{"formula": "CaGa2La2Ni4", "sg": "C2/m, no. 12", "case": "(001) facet, 8.0 Å slab", "xc": "GGA-PBEsol", "density of states N(E) averaged over approximately E_F ± 0.2 eV [states/eV per atom]": 0.644}
{"formula": "P4PdSn3", "sg": "I-42m, no. 121", "xc": "optB86b-vdW", "density of states N(E) averaged over approximately E_F ± 0.2 eV [states/eV per atom]": 0.098}
{"formula": "LaAuPdIn", "sg": "R3m", "xc": "GGA-PBEsol", "density of states N(E) averaged over approximately E_F ± 0.2 eV [states/eV per atom]": 0.614, "⟨v_F⟩ [10⁵ m/s]": 5.444, "Voigt–Reuss–Hill shear modulus [GPa]": 27.66, "Hill Young's modulus E_H [GPa]": 74.51, "elastic constant C11 [GPa]": 136.3, "elastic constant C12 [GPa]": 84.21}
{"formula": "Z phase (CrNTa)", "case": "+1% equibiaxial strain in (100)", "xc": "r2SCAN+SOC", "density of states N(E) averaged over approximately E_F ± 0.2 eV [states/eV per atom]": 0.338, "strain energy per atom [meV atom⁻¹]": 3.943, "average in-plane stress (σ_xx + σ_yy)/2 (tensile > 0) [GPa]": 5.666}
{"formula": "CuHf2Si4", "sg": "Cmcm, no. 63", "case": "(001) facet, 5.5 Å slab", "xc": "BEEF-vdW", "remark": "doubtful", "density of states N(E) averaged over approximately E_F ± 0.2 eV [states/eV per atom]": 0.584}
{"formula": "IrPtSi2", "sg": "Pmn21, no. 31", "xc": "AM05", "density of states N(E) averaged over approximately E_F ± 0.2 eV [states/eV per atom]": 0.133}
{"formula": "trinickel nitride", "sg": "P6322, no. 182", "xc": "GGA-PBEsol", "density of states N(E) averaged over approximately E_F ± 0.2 eV [states/eV per atom]": 0.597}
{"formula": "MoPdZr2", "sg": "P4/mmm, no. 123", "xc": "r2SCAN+SOC", "density of states N(E) averaged over approximately E_F ± 0.2 eV [states/eV per atom]": 0.617, "⟨v_F⟩ [10⁵ m/s]": 3.997}